Simulation summary

1T-RhTe2 (P-3m1) by r2SCAN+rVV10 => unit cell volume 72.34 Å³, number of atoms in the cell 3